When monoclinic ScGaO3 in C2/m (temperature: 300) is calculated with DFT-r2SCAN, the lattice thermal conductivity in its best direction at 300 K by the Boltzmann equation in r2SCAN is 32.87 W/(m K), the mean lattice thermal conductivity with one isotope of each element at 300 K by the Boltzmann equation in r2SCAN is 22.70 W/(m K), the share of the heat-carrying phonons' scattering that is by four-phonon collisions at 300 K by the Boltzmann equation in r2SCAN is 3.7 %, the free path beyond which half of the heat is carried at 300 K by the Boltzmann equation in r2SCAN is 68.6 nm, the lattice thermal conductivity along a at 300 K by the Boltzmann equation in r2SCAN is 16.18 W/(m K) and the lattice thermal conductivity along b at 300 K by the Boltzmann equation in r2SCAN is 32.87 W/(m K).

We ran DFT-r2SCAN on hexagonal ZnThN2 in P63/mmc (temperature: 300) and found that its lattice thermal conductivity in its best direction at 300 K by the Boltzmann equation in r2SCAN is 20.89 W/(m K), its mean lattice thermal conductivity with one isotope of each element at 300 K by the Boltzmann equation in r2SCAN is 20.28 W/(m K), its share of the heat-carrying phonons' scattering that is by four-phonon collisions at 300 K by the Boltzmann equation in r2SCAN is 7.1 %, its free path beyond which half of the heat is carried at 300 K by the Boltzmann equation in r2SCAN is 134.9 nm, its lattice thermal conductivity along a at 300 K by the Boltzmann equation in r2SCAN is 19.39 W/(m K) and its lattice thermal conductivity along b at 300 K by the Boltzmann equation in r2SCAN is 19.39 W/(m K).

When monoclinic ordered Sn0.75Ge0.25Se in Pm (temperature: 300) is calculated with r2SCAN+rVV10, the lattice thermal conductivity in its best direction at 300 K by the Boltzmann equation in r2SCAN is 3.06 W/(m K), the mean lattice thermal conductivity with one isotope of each element at 300 K by the Boltzmann equation in r2SCAN is 1.76 W/(m K), the share of the heat-carrying phonons' scattering that is by four-phonon collisions at 300 K by the Boltzmann equation in r2SCAN is 12.6 %, the free path beyond which half of the heat is carried at 300 K by the Boltzmann equation in r2SCAN is 15.3 nm, the lattice thermal conductivity along a at 300 K by the Boltzmann equation in r2SCAN is 0.79 W/(m K) and the lattice thermal conductivity along b at 300 K by the Boltzmann equation in r2SCAN is 3.06 W/(m K).

We ran DFT-r2SCAN on monoclinic Cs2Rb8Cr11Te16 in Cm (temperature: 300) (remark: without scattering by spins) and found that its lattice thermal conductivity in its best direction at 300 K by the Boltzmann equation in r2SCAN is 0.35 W/(m K), its mean lattice thermal conductivity with one isotope of each element at 300 K by the Boltzmann equation in r2SCAN is 0.28 W/(m K), its lattice thermal conductivity along a at 300 K by the Boltzmann equation in r2SCAN is 0.35 W/(m K), its lattice thermal conductivity along b at 300 K by the Boltzmann equation in r2SCAN is 0.17 W/(m K) and its lattice thermal conductivity along c at 300 K by the Boltzmann equation in r2SCAN is 0.30 W/(m K).

We ran r2SCAN+D4 on triclinic Al2Ge4O11 in P-1 (temperature: 300) and found that its lattice thermal conductivity in its best direction at 300 K by the Boltzmann equation in r2SCAN is 12.51 W/(m K), its mean lattice thermal conductivity with one isotope of each element at 300 K by the Boltzmann equation in r2SCAN is 7.59 W/(m K), its share of the heat-carrying phonons' scattering that is by four-phonon collisions at 300 K by the Boltzmann equation in r2SCAN is 14.7 %, its free path beyond which half of the heat is carried at 300 K by the Boltzmann equation in r2SCAN is 23.7 nm, its lattice thermal conductivity along a at 300 K by the Boltzmann equation in r2SCAN is 8.47 W/(m K) and its lattice thermal conductivity along b at 300 K by the Boltzmann equation in r2SCAN is 9.14 W/(m K).

When InGa2S3 in Pnnm (temperature: 300) is calculated with r2SCAN+rVV10, the lattice thermal conductivity in its best direction at 300 K by the Boltzmann equation in r2SCAN is 14.51 W/(m K), the mean lattice thermal conductivity with one isotope of each element at 300 K by the Boltzmann equation in r2SCAN is 7.08 W/(m K), the share of the heat-carrying phonons' scattering that is by four-phonon collisions at 300 K by the Boltzmann equation in r2SCAN is 6.0 %, the free path beyond which half of the heat is carried at 300 K by the Boltzmann equation in r2SCAN is 65.7 nm, the lattice thermal conductivity along a at 300 K by the Boltzmann equation in r2SCAN is 2.65 W/(m K) and the lattice thermal conductivity along b at 300 K by the Boltzmann equation in r2SCAN is 3.78 W/(m K).

We ran DFT-r2SCAN on orthorhombic AlTaO4 (aluminum orthotantalate) in Pbcn and found that its lattice thermal conductivity in its best direction at 300 K by the Boltzmann equation in r2SCAN is 14.12 W/(m K).

When orthorhombic LiIn4P3TeS in Imm2 (temperature: 300) is calculated with r2SCAN+rVV10, the lattice thermal conductivity in its best direction at 300 K by the Boltzmann equation in r2SCAN is 15.81 W/(m K), the mean lattice thermal conductivity with one isotope of each element at 300 K by the Boltzmann equation in r2SCAN is 11.56 W/(m K), the share of the heat-carrying phonons' scattering that is by four-phonon collisions at 300 K by the Boltzmann equation in r2SCAN is 22.0 %, the free path beyond which half of the heat is carried at 300 K by the Boltzmann equation in r2SCAN is 84.3 nm, the lattice thermal conductivity along a at 300 K by the Boltzmann equation in r2SCAN is 14.56 W/(m K) and the lattice thermal conductivity along b at 300 K by the Boltzmann equation in r2SCAN is 15.81 W/(m K).